DFT results

Task: estimate the DFT-r2SCAN result for La2CuS4 (P21/m).
Answer: reflectance trough wavelength 640 nm and reflectivity at the bottom of the spectral dip 22 %

Q: What does DFT-r2SCAN give for Ni2ZrGa (P63/mmc)?
A: The reflectance trough wavelength is 630 nm and the reflectivity at the bottom of the spectral dip is 40 %.

Task: estimate the DFT-r2SCAN result for Ga2Ni2Mn (P-3m1, trigonal).
Answer: reflectance trough wavelength 500 nm and reflectivity at the bottom of the spectral dip 40 %

Q: What does DFT-r2SCAN give for ZnNi2Sr (R-3m, rhombohedral)?
A: The reflectance trough wavelength is 600 nm and the reflectivity at the bottom of the spectral dip is 49 %.

Q: What does DFT-r2SCAN give for La4PdAgAu2 (R-3m)?
A: The reflectance trough wavelength is 700 nm and the reflectivity at the bottom of the spectral dip is 50 %.

Task: estimate the r2SCAN+rVV10 result for Ti3Te4Se2 (P3m1).
Answer: reflectance trough wavelength 460 nm and reflectivity at the bottom of the spectral dip 32 %

Task: estimate the DFT-r2SCAN result for Ir2Sc4Si (R-3m, rhombohedral).
Answer: reflectance trough wavelength 440 nm and reflectivity at the bottom of the spectral dip 39 %

Q: What does DFT-r2SCAN give for ScCo2Ga3 (P6/mmm)?
A: The reflectance trough wavelength is 500 nm and the reflectivity at the bottom of the spectral dip is 40 %.

Task: estimate the DFT-r2SCAN result for Al4Pt4Sr3 (Cmcm, orthorhombic).
Answer: reflectance trough wavelength 410 nm and reflectivity at the bottom of the spectral dip 43 %

Task: estimate the DFT-r2SCAN result for BaCa2Ag2In2 (R-3m).
Answer: reflectance trough wavelength 440 nm and reflectivity at the bottom of the spectral dip 35 %

Task: estimate the DFT-r2SCAN result for AuRuLa2 (P4/mmm, tetragonal).
Answer: reflectance trough wavelength 670 nm and reflectivity at the bottom of the spectral dip 52 %

Q: What does r2SCAN+rVV10 give for Ca6PtP2 (P-62m)?
A: The reflectance trough wavelength is 460 nm and the reflectivity at the bottom of the spectral dip is 27 %.

Task: estimate the DFT-r2SCAN result for Sr2Pt4AuSi3 (P-4m2).
Answer: reflectance trough wavelength 520 nm and reflectivity at the bottom of the spectral dip 46 %

Task: estimate the DFT-r2SCAN result for La3MgCo (Pm-3m).
Answer: reflectance trough wavelength 450 nm and reflectivity at the bottom of the spectral dip 46 %

Task: estimate the DFT-r2SCAN result for ZnPdCaSi2 (I-4m2, tetragonal).
Answer: reflectance trough wavelength 670 nm and reflectivity at the bottom of the spectral dip 36 %

Q: What does DFT-r2SCAN give for Y2PtS (R-3m)?
A: The reflectance trough wavelength is 400 nm and the reflectivity at the bottom of the spectral dip is 24 %.